{"formula": "ZrAu2Zn", "sg": "Fm-3m, no. 225", "xc": "HSEsol", "unit cell volume [Å³]": 277.7, "number of atoms in the cell": 16}
{"formula": "NaInF4", "sg": "I41/amd, no. 141", "xc": "r2SCAN meta-GGA", "unit cell volume [Å³]": 286.6, "number of atoms in the cell": 24}
{"formula": "Mg5Pt6Zn", "sg": "Immm, no. 71", "xc": "r2SCAN meta-GGA", "volume of the unit cell (Z = 2) [Å³]": 365.0, "volume per atom [Å³]": 15.21}
{"formula": "K2TiN2", "sg": "P-3m1, no. 164", "xc": "r2SCAN meta-GGA", "volume of the conventional unit cell [Å³]": 92.43, "number of atoms in the cell": 5}
{"formula": "InScN2", "sg": "P3m1, no. 156", "xc": "DFT (PBEsol)", "unit cell volume [Å³]": 59.13, "number of formula units Z": 1}
{"formula": "HfVO4", "sg": "I41md, no. 109", "xc": "HSE06 hybrid DFT", "unit cell volume (24 atoms) [Å³]": 267.8, "volume per atom [Å³]": 11.16}
{"formula": "AlAgO3", "sg": "Pm-3m, no. 221", "xc": "MACE-MPA-0 (machine-learned potential)", "unit cell volume [Å³]": 64.67, "number of formula units Z": 1}
{"formula": "ZnAg3", "sg": "Pmmm, no. 47", "xc": "r2SCAN meta-GGA", "unit cell volume (Z = 1) [Å³]": 65.96}
{"formula": "Ti2Cr2AlC3", "sg": "P63/mmc", "xc": "MACE-MPA-0 (machine-learned potential)", "cell volume (Z = 2) [Å³]": 169.3}
{"formula": "Mo3Ru", "sg": "Immm, no. 71", "xc": "r2SCAN meta-GGA", "volume of the conventional unit cell [Å³]": 121.5, "number of formula units Z": 2}
{"formula": "Ho4Co13B4", "sg": "Cmmm, no. 65", "xc": "DFT (PBE)", "unit-cell volume (42 atoms) [Å³]": 558.6}
{"formula": "MgHgZn2Se3S", "sg": "Cm, no. 8", "xc": "OFR2", "conventional cell volume [Å³]": 382.0, "number of atoms in the cell": 16}